Computed values

Task: estimate the DFT-r2SCAN result for ErMn4Al8 (#139) (remark: With all its spins parallel, the crystal lies 26 meV per spin above this order in r2SCAN, which is far less than in the model. So its spins don't follow the model, and none of these values can be relied on).
Answer: mean field temperature without 4f moments 1060 K, Curie Weiss temperature without 4f moments -873 K, magnon bandwidth 338 meV and fastest magnon speed 110 km/s